Calculated properties

With DFT-r2SCAN, we obtain for CeCu5Sn (space group Pnma) an average atomic basin volume of cerium from Bader analysis of 19.6 Å^3, an average atomic basin volume of copper from Bader analysis of 13.8 Å^3 and an average atomic basin volume of tin from Bader analysis of 21.8 Å^3.
With CCSD(T) embedded in RPA+, we obtain for He migration by the interstitial mechanism in SiO2 (α-quartz, charge 0) (remark: this method missed its lab check) a ΔEm ([0 0 1] direction) of 0.27 eV.
With DFT-HSE06, we obtain for MgZr2Rh (space group P4mm) (+1.5% uniaxial strain along [110], other dimensions held) a lowest optical-branch frequency at the BZ center (negative for an imaginary mode) of 122.8 cm-1.
Calculations on Cr8 Cu3 Mg1 Se16 (space group R3m) with DFT-r2SCAN yield a d ln M/d ln V of 0.56 and a bulk modulus under hydrostatic loading of 77.3 GPa.
With DFT (LDA), we obtain for Hf1 N1 Zr3 (space group Pm-3m) a near-Fermi-level density of states (DOS, window half-width ≈ 0.2 eV) of 0.864 states/eV per atom.
Calculations on F1 O1 Tl3 (space group P2_1/m) with r2SCAN+rVV10 yield a hole effective mass at 9° from the c axis of 0.32 mₑ, an effective hole mass along a direction tilted 9° from the normal to the b–c plane of 1.0 mₑ and an effective hole mass parallel to b of 2.6 mₑ.
With r2SCAN+U, we obtain for Sr2MnTiO6 (space group P4/mmm) (at 600 K) a phonon frequency below which 50% of the heat is carried of 161 cm-1 and a phonon frequency below which 90% of the heat is carried of 385 cm-1.
With DFT-r2SCAN, we obtain for Fe2HfSb (space group Fm-3m) a formation energy per atom of -0.09 eV per atom.
With DFT-r2SCAN, we obtain for Pb2 Rh3 S2 (space group R-3m) an interband part of Im ε(ω) at a photon energy of 3 eV of 14 and an interband part of Im ε(ω) at a photon energy of 5 eV of 7.3.
Calculations on Co1 Ir1 Rh1 V1 (space group Pmmm) with DFT-r2SCAN (remark: metallic, and in good metals electrons carry most of the heat) yield a bulk modulus divided by modulus of rigidity of 1.74, a longitudinal sound velocity vL of 5.93 km/s, a sound velocity vT (shear mode) of 3.39 km/s, an average acoustic velocity of 3.76 km/s, a Debye temperature of 478 K and a minimum phonon thermal conductivity of 1.3 W m-1 K-1.
Calculations on Al2 Fe3 W1 (space group P4/mmm) with DFT-r2SCAN yield a Néel transition temperature of 779 K, a mean-field estimate of the ordering temperature of 1060 K, a Curie–Weiss temperature of -963 K, an energy span of the magnon dispersion of 368 meV and a highest magnon speed of 89 km/s.
Calculations on Nb1 S1 (space group P-6m2) with DFT-r2SCAN yield a mean vibrational wavenumber of the Nb sublattice of 180 cm-1 and a mean vibrational wavenumber of the S sublattice of 314 cm-1.
Calculations on ordered Mg0.5Zn1.5RhSi (space group P3m1) with DFT-HSE06 (remark: doubtful: it includes the strain energy of another functional's geometry) yield a formation energy per atom of -0.58 eV per atom.
Calculations on Pb3Cu3(PO4)4 (space group C2/c) with DFT-r2SCAN yield an energy above the convex hull of 0.0 meV atom⁻¹, a cohesive energy Ec of 4.92 eV per atom, a ρ_calc of 5.62 g/cm3 and a formation energy E_f calculated with spin–orbit coupling (SOC) of -1.834 eV per atom.
With r2SCAN+rVV10 shifted to the HSE06 gap, we obtain for C4H10N4O2 (space group P2_1/c) a refractive index in the long-wavelength limit of 1.68, a high-frequency dielectric constant of 2.83, a RI at 589 nm of 1.70, a long-wavelength birefringence of 0.073, a birefringence at 589 nm of 0.082 and a reciprocal dispersive power of 42.
With DFT-r2SCAN, we obtain for elpasolite K2NaAlF6 a dominant Raman mode frequency of 560 cm-1, a percentage contribution of the strongest mode to the total integrated Raman intensity of 60, a Raman scattering efficiency of the most intense mode of 5.0 ×10⁻⁹ per cm per sr, a differential Raman cross section per unit volume summed over all lines of 8.4 ×10⁻⁹ per cm per sr and an average electronic dielectric constant of 1.95.
Calculations on K4HgSb2 (space group R-3m) with PET-OMAD-S+D3(BJ) (machine-learned potential) yield a lowest optical-branch frequency at the BZ center (negative for an imaginary mode) of 27.46 cm-1, a directionally averaged lattice thermal conductivity κL at room temperature of 0.716 W m-1 K-1, a 300 K lattice thermal conductivity (LTC) transverse to the c axis of 0.710 W m-1 K-1, a lattice thermal conductivity in the c direction at room temperature of 0.727 W m-1 K-1 and an orientation-averaged phonon thermal conductivity at room temperature for isotopically pure material of 0.716 W m-1 K-1.
With r2SCAN+U, we obtain for F1 Fe1 O4 Se1 (space group C2/c) an energy above the convex hull of 0.0 meV atom⁻¹ and a ρ_calc of 4.01 g/cm3.
With DFT-r2SCAN, we obtain for Y7Ni2TeSe (space group Imm2) a volume per atom of 25.6 Å³/atom.
With PET-OMAD-S (machine-learned potential), we obtain for As1 Bi1 Te3 (space group P2_1/m) a lowest optical-branch frequency at the BZ center (negative for an imaginary mode) of 29.65 cm-1.
Calculations on the (10-11) surface of Mo1 Ni1 P8 (space group P-31c) (terminated by half a plane of P, with P beneath) with DFT-r2SCAN yield a workfunction of 4.75 eV.
With DFT-r2SCAN, we obtain for Hf6IrSb2 (space group P-62m) an avg. Im ε_inter for λ from 800 to 2500 nm of 31.
Calculations on Pd5CuAl6 (space group Cmmm) with DFT-r2SCAN yield an elastic stiffness constant C44 of 94.5 GPa, an elastic stiffness constant C55 of 94.9 GPa and an elastic stiffness constant C66 of 33.2 GPa.
Calculations on Cu1 F6 Mg1 Ni1 (space group P4_2nm) with r2SCAN+U yield a nearest-neighbour bond length d(Cu–F) of 1.93 Å, a nearest-neighbour bond length d(Mg–F) of 1.94 Å and a nearest-neighbour bond length d(Ni–F) of 1.96 Å.